Simulation summary

Calculations on a Hᵢ center in cubic MnTi₃N₄ (manganese titanium nitride) in Pm-3m with DFT-r2SCAN yield an E_b of one added H atom of -2.14 eV, a lattice volume expansion due to a single hydrogen interstitial of 4.6 Å3 and a H-induced change in net cell magnetic moment (one atom added) of 0.05 μB.